Calculated properties

monoclinic iron cobalt boride (FeCoB2) (P2_1/m, monoclinic) by MACE-MPA-0 (machine-learned potential) => volume of the conventional unit cell (Z = 2) 62.08 Å³, volume per atom 7.760 Å³
orthorhombic niobium nitride (Nb3N2) (Immm, orthorhombic) by r²SCAN+rVV10 => volume of the conventional unit cell 122.9 Å³, number of formula units Z 2